DFT results

Y₂Be₂SiO₇ [P2₁], site: Y1 by r²SCAN+U ΔSCF, scaled to measurement => 5d-to-4f radiative transition energy of trivalent cerium 2.80 eV